Simulation summary

ThPtPb [F-43m] | r²SCAN | distance to the convex hull 0.0 meV/atom | cohesive energy 5.85 eV atom⁻¹ | total density of states (TDOS) at E$_{F}$ 0.002 per eV per atom | unenhanced Sommerfeld coefficient γ 0.012 mJ/(mol K²) | mass per unit volume 13.04 g cm⁻³ | formation energy with SOC -1.031 eV atom⁻¹
PdPtAuZn [P4mm, no. 99] | r²SCAN | distance to the convex hull 25 meV/atom | cohesive energy 4.02 eV atom⁻¹ | total density of states (TDOS) at E$_{F}$ 0.30 per eV per atom | unenhanced Sommerfeld coefficient γ 2.88 mJ/(mol K²) | mass per unit volume 15.46 g cm⁻³ | formation energy with SOC -0.341 eV atom⁻¹
Sr3Ag3Zn2 [Cmcm] | r²SCAN | distance to the convex hull 11 meV/atom | cohesive energy 2.39 eV atom⁻¹ | total density of states (TDOS) at E$_{F}$ 0.55 per eV per atom | unenhanced Sommerfeld coefficient γ 10.40 mJ/(mol K²) | mass per unit volume 5.63 g cm⁻³
Y12Ru6In [Im-3] | r²SCAN | distance to the convex hull 65 meV/atom | cohesive energy 5.02 eV atom⁻¹ | total density of states (TDOS) at E$_{F}$ 0.72 per eV per atom | unenhanced Sommerfeld coefficient γ 32.1 mJ/(mol K²) | mass per unit volume 6.18 g cm⁻³
La$_{3}$Pd$_{8}$Zn$_{3}$ [C2/m, no. 12] | r²SCAN | distance to the convex hull 45 meV/atom | cohesive energy 4.25 eV atom⁻¹ | total density of states (TDOS) at E$_{F}$ 0.51 per eV per atom | unenhanced Sommerfeld coefficient γ 16.9 mJ/(mol K²) | mass per unit volume 9.11 g cm⁻³
Li$_{5}$IrO$_{5}$ [C2/m, no. 12] | r²SCAN | distance to the convex hull 24 meV/atom | cohesive energy 4.38 eV atom⁻¹ | total density of states (TDOS) at E$_{F}$ 0.09 per eV per atom | unenhanced Sommerfeld coefficient γ 2.2 mJ/(mol K²) | mass per unit volume 4.99 g cm⁻³ | formation energy with SOC -1.735 eV atom⁻¹
ZrAu$_{6}$Al [C2/m, no. 12] | r²SCAN | distance to the convex hull 57 meV/atom | cohesive energy 4.08 eV atom⁻¹ | total density of states (TDOS) at E$_{F}$ 0.25 per eV per atom | unenhanced Sommerfeld coefficient γ 4.64 mJ/(mol K²) | mass per unit volume 15.39 g cm⁻³ | formation energy with SOC -0.374 eV atom⁻¹
FePt$_{3}$Ga [C2/c, no. 15] | r²SCAN | distance to the convex hull 38 meV/atom | cohesive energy 5.35 eV atom⁻¹ | total density of states (TDOS) at E$_{F}$ 0.41 per eV per atom | unenhanced Sommerfeld coefficient γ 4.85 mJ/(mol K²) | mass per unit volume 16.17 g cm⁻³ | formation energy with SOC -0.415 eV atom⁻¹
YCuGa [P6$_{3}$/mmc, no. 194] | r²SCAN | distance to the convex hull 21 meV/atom | cohesive energy 4.18 eV atom⁻¹ | total density of states (TDOS) at E$_{F}$ 0.52 per eV per atom | unenhanced Sommerfeld coefficient γ 3.66 mJ/(mol K²) | mass per unit volume 6.43 g cm⁻³
NiTeF$_{2}$ [P2/c, no. 13] | r²SCAN+rVV10 | distance to the convex hull 169 meV/atom | cohesive energy 3.83 eV atom⁻¹ | total density of states (TDOS) at E$_{F}$ 0.15 per eV per atom | unenhanced Sommerfeld coefficient γ 1.40 mJ/(mol K²) | mass per unit volume 5.29 g cm⁻³ | formation energy with SOC -1.540 eV atom⁻¹
Mg$_{4}$Ni$_{5}$Sn$_{6}$ [R3m, no. 160] | r²SCAN | distance to the convex hull 5 meV/atom | cohesive energy 3.55 eV atom⁻¹ | total density of states (TDOS) at E$_{F}$ 0.46 per eV per atom | unenhanced Sommerfeld coefficient γ 16.1 mJ/(mol K²) | mass per unit volume 6.49 g cm⁻³ | formation energy with SOC -0.241 eV atom⁻¹
Sb3Te [R-3m] | r²SCAN+rVV10 | distance to the convex hull 83 meV/atom | cohesive energy 2.69 eV atom⁻¹ | total density of states (TDOS) at E$_{F}$ 0.58 per eV per atom | unenhanced Sommerfeld coefficient γ 5.44 mJ/(mol K²) | mass per unit volume 6.85 g cm⁻³ | formation energy with SOC 0.029 eV atom⁻¹
ZrTa$_{5}$ [Cmmm, no. 65] | r²SCAN | distance to the convex hull 102 meV/atom | cohesive energy 7.48 eV atom⁻¹ | total density of states (TDOS) at E$_{F}$ 1.40 per eV per atom | unenhanced Sommerfeld coefficient γ 19.86 mJ/(mol K²) | mass per unit volume 14.68 g cm⁻³ | formation energy with SOC 0.091 eV atom⁻¹
Y$_{2}$CoNiSi$_{4}$ [Amm2, no. 38] | r²SCAN | distance to the convex hull 0.0 meV/atom | cohesive energy 5.35 eV atom⁻¹ | total density of states (TDOS) at E$_{F}$ 0.39 per eV per atom | unenhanced Sommerfeld coefficient γ 7.28 mJ/(mol K²) | mass per unit volume 5.25 g cm⁻³
LaPtGa$_{2}$ [Cmcm, no. 63] | r²SCAN | distance to the convex hull 0.0 meV/atom | cohesive energy 4.84 eV atom⁻¹ | total density of states (TDOS) at E$_{F}$ 0.60 per eV per atom | unenhanced Sommerfeld coefficient γ 5.68 mJ/(mol K²) | mass per unit volume 9.23 g cm⁻³ | formation energy with SOC -1.007 eV atom⁻¹
LiZr$_{5}$P$_{6}$ [C2/m, no. 12] | r²SCAN | distance to the convex hull 0.0 meV/atom | cohesive energy 5.60 eV atom⁻¹ | total density of states (TDOS) at E$_{F}$ 0.33 per eV per atom | unenhanced Sommerfeld coefficient γ 9.4 mJ/(mol K²) | mass per unit volume 4.86 g cm⁻³